{"formula": "AlGaSc", "sg": "P-6m2", "xc": "DFT-r2SCAN", "unit cell volume (3 atoms) [Å³]": 53.11}
{"formula": "ordered Sr0.5Ca0.5SnO3", "sg": "P4/mmm", "xc": "DFT-PBE", "unit cell volume [Å³]": 136.3, "number of atoms in the cell": 10}
{"formula": "Ni2La2Ge", "sg": "C2/c", "xc": "DFT-r2SCAN", "unit cell volume (Z = 4) [Å³]": 403.8}
{"formula": "Nb4TaTe4", "sg": "P-1", "xc": "DFT-r2SCAN", "unit cell volume (18 atoms) [Å³]": 414.2}
{"formula": "Cs3SbCl7", "sg": "P4/mbm", "xc": "r2SCAN+rVV10", "unit cell volume [Å³]": 743.2, "number of atoms in the cell": 22, "volume per atom [Å³]": 33.78}
{"formula": "Ti5Nb", "sg": "P6/mmm", "xc": "HISS", "unit cell volume [Å³]": 102.6, "number of atoms in the cell": 6, "volume per atom [Å³]": 17.09}
{"formula": "ZnCo2Lu3", "sg": "P4/mmm", "xc": "DFT-HSE06", "remark": "doubtful", "unit cell volume (Z = 1) [Å³]": 119.8, "volume per atom [Å³]": 19.96}
{"formula": "CdI2-type nickel dioxide", "xc": "BEEF-vdW", "unit cell volume [Å³]": 32.70, "number of formula units Z": 1}
{"formula": "CaFeMo2O8", "sg": "I-4", "xc": "DFT-r2SCAN", "unit cell volume (24 atoms) [Å³]": 285.4, "volume per atom [Å³]": 11.89}
{"formula": "Ti3Zr9C11", "sg": "Cm", "xc": "DFT-r2SCAN", "unit cell volume (Z = 2) [Å³]": 597.1}
{"formula": "C10H15CuN3O4", "sg": "P-1", "xc": "r2SCAN+rVV10", "unit cell volume (Z = 2) [Å³]": 590.0}
{"formula": "Sr2PtSnO6", "sg": "P21/c", "xc": "DFT-r2SCAN", "unit cell volume [Å³]": 256.8, "number of formula units Z": 2}